r²SCAN+rVV10 gives the AlN(0001)A/Zn2SnO4(101) [spinel (111)] interface an interfacial work of separation of 4.61 J m-2, a shortest distance across the interface of 1.80 angstrom and an interface dipole of -0.257 eV.

r2SCAN predicts that orthorhombic TaHfC (space group Pnma) has a formation energy of -0.7 eV per atom.